Simulation summary

Formula, Symmetry, Functional, Result
monoclinic CaCoN3, "C2/m, no. 12", r²SCAN, net magnetization 0.00 μB/atom
triclinic Cl10Gd6Ir, "P-1, no. 2", r²SCAN+rVV10, energy separation to the next valence band of the same spin 0.24 eV
cubic CaF6Ge, "Fm-3m, no. 225", HSE06+BSE, binding energy E_bind of the lowest momentum-direct exciton 3.152 eV; optical gap (lowest bright exciton) 6.559 eV; BSE refractive index at 589 nm 1.433
monoclinic AlInMg5, "C2/c, no. 15", r²SCAN, bandwidth of hyperbolic dispersion 0.00 eV; average interband dielectric loss factor ε″ over the 800–2500 nm band 65
monoclinic AgAl6CuNi4, "C2/m, no. 12", SOGGA, volume 12.5 Å3/atom
CaMg4Si3, P4/mmm, r²SCAN, imaginary part of the interband dielectric function at 0.5 eV 1.1; imaginary part of the interband dielectric function at 0.75 eV 0.99; imaginary part of the interband dielectric function at 1 eV 1.7; imaginary part of the interband dielectric function at 1.25 eV 3.9; imaginary part of the interband dielectric function at 1.5 eV 8.1; imaginary part of the interband dielectric function at 2 eV 14
orthorhombic Mg3Rh5, "Cmmm, no. 65", r²SCAN, "volume dependence of the magnetic moment, ∂ln m/∂ln V 9.02; bulk modulus 152 GPa"
rhombohedral Hg8S6SeTe, "R3m, no. 160", GGA-PBEsol, lowest optical phonon frequency at Γ (imaginary shown as negative) 11.96 cm-1
rhombohedral Ga2Mg2Zn15, "R-3m, no. 166", r²SCAN, bandwidth of hyperbolic dispersion 0.00 eV; average interband dielectric loss factor ε″ over the 800–2500 nm band 92
orthorhombic Pb4S2Se3Sn, "Imm2, no. 44", GGA-PBEsol, ΔH_f -0.52 eV/atom
tetragonal Cu4Ge3SbSr2, "P-4m2, no. 115", r²SCAN, Sb quadrupolar coupling constant C_Q (absolute value) 236 MHz; maximum antimony nuclear quadrupole resonance (NQR) frequency 70.8 MHz
Al2Ge4O11, P-1, r²SCAN+rVV10, "max. principal κ_L (300 K, BTE, r2SCAN) 6.66 W m⁻¹ K⁻¹"
ScZrNiIr, F-43m, r²SCAN, scandium 3d density of states at the Fermi energy per eV per scandium atom 0.44; zirconium 4d density of states at the Fermi energy per eV per zirconium atom 0.77; nickel 3d density of states at the Fermi energy per eV per nickel atom 0.72; iridium 5d density of states at the Fermi energy per eV per iridium atom 0.40
monoclinic Ca2MnNi2, "C2/m, no. 12", r²SCAN, distance between nearest nickel atoms 2.40 Å; first-neighbor distance r(Mn–Ni) 2.46 Å; first-neighbor distance r(Ca–Ni) 2.97 Å
orthorhombic IrNbPtRh, "Pmmm, no. 47", r²SCAN, R(450 nm) 64 %; R(550 nm) 63 %; R(633 nm) 63 %; R(650 nm) 63 %
orthorhombic ThS2(011)/rhombohedral Ba3W2O9(01-12) interface, -, r²SCAN+rVV10, interface separation energy 0.81 J/m2; closest atomic contact across the interface 2.38 Å; interfacial dipole shift 1.49 eV